Computed values

According to PBEsol, Zr3CuN [Cmcm] has a density of states within about 0.4 eV of the Fermi level of 0.662 states/eV per atom. At the r2SCAN+U level, NbV5(PO4)6 [P1] shows an energy above hull of 20 meV/atom and a density of 3.42 g/cm³. At the r2SCAN level, Ga7Au12Ba2 [P-3] shows a nearest neighbours (Au–Ga) of 2.59 Å and a nearest neighbours (Ba–Au) of 3.36 Å. According to HSE06, CoKBr2F [P21/m] has a sizes of the largest moments within atomic spheres (Co) of 2.51 μB. At the PBEsol+D3(BJ)+SOC level, Lu2SrS2H4 [I4/mmm] shows a lowest optical phonon at the zone centre (negative if imaginary) of 73.41 cm⁻¹. At the r2SCAN level, V2TiC2 [R-3m] shows a colour CIELAB (L*) of 77, a colour CIELAB (a*) of 2, a colour CIELAB (b*) of -2 and a colour CIELAB (C*) of 3. According to r2SCAN+rVV10 with HSE06 band edges, the cubic RbGeI3(100)/cubic SrS(100) heterointerface has a valence offset (film less substrate) of 1.99 eV and a conduction offset (film less substrate) of -1.06 eV. According to r2SCAN, ZnPt2Mg3 [Cmmm] has a permittivity at 633 nm (ε1) of -21 and a permittivity at 633 nm (ε2) of 12. According to r2SCAN, RhThGeH [P4/nmm] has a states at Fermi level with spin-orbit coupling of 0.41 per eV per atom. At the HSE06 level, PuSc2TlO8 [Cmmm] shows a calculated band gap of 2.52 eV. According to r2SCAN, In3PdMg3Ge2 [P-62m] has a bulk modulus of 67 GPa. At the r2SCAN+rVV10 level, cubic TiN(100) on cubic LuNiSb(100), coincidence cell 4 shows a shortest distance across of 1.87 Å and an interface dipole of -0.886 eV. According to r2SCAN, Ti3Ge [Pmmn] has a field gradient Vzz (Ge) of 3.83 ×10²¹ V/m², a field gradient's asymmetry (Ge) of 0.81, a quadrupole coupling size (Ge) of 18.2 MHz and a highest NQR line (Ge) of 2.86 MHz. According to SevenNet-0 (machine-learned potential), Sn2SiGe2 [R3m] has a shear modulus (Hill average) of 11.32 GPa, a Young's modulus (Hill average) of 31.30 GPa, an elastic constant C11 of 57.75 GPa, an elastic constant C12 of 36.86 GPa, an elastic constant C13 of 36.32 GPa and an elastic constant C33 of 65.46 GPa. At the r2SCAN level, Y2Ti2Ga2B [C2/m] shows an elastic Debye temperature of 369.5 K. At the PET-OMat-S (machine-learned potential) level, Sr4Au2N [I4/mmm] shows a lowest optical phonon at the zone centre (negative if imaginary) of 40.34 cm⁻¹.